Computed values

Formula  Theory  Remark  Kubo-Greenwood resistivity at 300 K [μΩ cm]
amorphous Mo80Si20  DFT (r2SCAN)  a learned potential made the glass  137